## Cd2SnSiP4 (I-4), Sn vacancy, in the growth that favours it most
r2SCAN with HSE06 band edges results
remark: further charges may be stable
formation energy with Fermi level at valence band top (charge +3): 1.65 eV
formation energy with Fermi level at valence band top (charge +2): 0.97 eV
formation energy with Fermi level at valence band top (charge +1): 1.70 eV
formation energy with Fermi level at valence band top (charge 0): 2.48 eV
formation energy with Fermi level at valence band top (charge -1): 4.20 eV
formation energy with Fermi level at valence band top (charge -2): 5.99 eV

## wolframite InTaO4, Cl-for-O substitution, 4g site at (0.24, 0.12, 0.6), under growth conditions most favorable to the defect
r2SCAN with HSE06 band edges results
formation energy with Fermi level at valence band top (charge +1): -1.37 eV
formation energy with Fermi level at valence band top (charge 0): 3.15 eV
formation energy with Fermi level at valence band top (charge -1): 8.13 eV

## Zr2ON2 (P1), interstitial H, in the growth that favours it most
r2SCAN with HSE06 band edges results
formation energy with Fermi level at valence band top (charge +1): -0.90 eV
formation energy with Fermi level at valence band top (charge -1): 3.11 eV

## AgCd2GaS4 (Pmn21), interstitial H, in the growth that favours it most
r2SCAN with HSE06 band edges results
formation energy with Fermi level at valence band top (charge +1): 0.02 eV
formation energy with Fermi level at valence band top (charge -1): 4.06 eV

## TiO2(B), Ta-for-Ti substitution, 4i site, fractional coordinates 0.1, 0, 0.21, growth regime where this defect forms most readily
r2SCAN with HSE06 band edges results
remark: further charges may be stable
formation energy with Fermi level at valence band top (charge +1): -3.52 eV

## CaB2C2 (I4/mcm), interstitial B, in the growth that favours it most
r2SCAN with HSE06 band edges results
remark: further charges may be stable
formation energy with Fermi level at valence band top (charge +3): 1.05 eV
formation energy with Fermi level at valence band top (charge +1): 2.40 eV

## SrGa2Si2O8 feldspar, Si antisite on the Ga site, at (0.13, 0.07, 0.88), Wyckoff 8f, defect E_form minimized over allowed chemical potentials
r2SCAN with HSE06 band edges results
formation energy with Fermi level at valence band top (charge +1): -4.03 eV

## HfGeO4 (I4_1/a, #88), Ge self-interstitial, at the chemical potential limit most favorable to the defect
r2SCAN with HSE06 band edges results
remark: further charges may be stable
formation energy with Fermi level at valence band top (charge +4): -7.18 eV
formation energy with Fermi level at valence band top (charge +3): -2.89 eV
formation energy with Fermi level at valence band top (charge +2): -0.18 eV
formation energy with Fermi level at valence band top (charge +1): 3.90 eV
formation energy with Fermi level at valence band top (charge 0): 7.79 eV
formation energy with Fermi level at valence band top (charge -1): 12.34 eV

## ScVO2(SeO3)2 (P2_1/c, #14), N-for-O substitution, Wyckoff position 4e (0.5, 0.57, 0.97), at the chemical potential limit most favorable to the defect
r2SCAN with HSE06 band edges results
formation energy with Fermi level at valence band top (charge +3): 3.08 eV
formation energy with Fermi level at valence band top (charge +2): 2.87 eV
formation energy with Fermi level at valence band top (charge +1): 3.37 eV
formation energy with Fermi level at valence band top (charge 0): 4.21 eV
formation energy with Fermi level at valence band top (charge -1): 5.78 eV

## Sr3SnAs4 (Pnma), Si on As's site, site 8d at 0.13 0.53 0.96, in the growth that favours it most
r2SCAN+rVV10 with HSE06 band edges results
formation energy with Fermi level at valence band top (charge +1): 1.65 eV
formation energy with Fermi level at valence band top (charge 0): 1.75 eV
formation energy with Fermi level at valence band top (charge -1): 2.05 eV

## BiAsSe3 (R3m, #160), Se vacancy, 3a (0, 0, 0.82), allowed μ_i giving the lowest defect ΔH_f
r2SCAN+rVV10 with HSE06 band edges results
remark: further charges may be stable
formation energy with Fermi level at valence band top (charge +2): -0.74 eV
formation energy with Fermi level at valence band top (charge 0): 0.68 eV

## ordered Mg0.75Zn0.25O (P4/mmm, #123), Al-for-Zn substitution, at the chemical potential limit most favorable to the defect
r2SCAN with HSE06 band edges results
formation energy with Fermi level at valence band top (charge +1): -2.39 eV
formation energy with Fermi level at valence band top (charge 0): 2.10 eV

## rock-salt BaO (Fm-3m), F on O's site, in the growth that favours it most
r2SCAN with HSE06 band edges results
remark: further charges may be stable
formation energy with Fermi level at valence band top (charge +1): -3.01 eV

## ordered AgGaTe0.5S1.5 (C2, #5), S vacancy, 4c site at fractional coordinates (0.25, 0.71, 0.7), growth optimized for forming this defect
r2SCAN with HSE06 band edges results
remark: further charges may be stable
formation energy with Fermi level at valence band top (charge +2): 0.14 eV
formation energy with Fermi level at valence band top (charge 0): 1.45 eV
formation energy with Fermi level at valence band top (charge -1): 2.94 eV
formation energy with Fermi level at valence band top (charge -2): 4.84 eV

## Ga2AlSb3 (I-4m2), Sb on Ga's site, in the growth that favours it most
r2SCAN+rVV10 with HSE06 band edges results
formation energy with Fermi level at valence band top (charge +2): 0.63 eV
formation energy with Fermi level at valence band top (charge +1): 0.95 eV
formation energy with Fermi level at valence band top (charge 0): 1.71 eV
formation energy with Fermi level at valence band top (charge -1): 2.88 eV
formation energy with Fermi level at valence band top (charge -2): 4.22 eV
formation energy with Fermi level at valence band top (charge -3): 5.76 eV

## rock-salt CaS, Ca self-interstitial, at the chemical potential limit most favorable to the defect
r2SCAN with HSE06 band edges results
remark: further charges may be stable
formation energy with Fermi level at valence band top (charge +2): -1.29 eV
formation energy with Fermi level at valence band top (charge +1): 1.92 eV
formation energy with Fermi level at valence band top (charge 0): 5.29 eV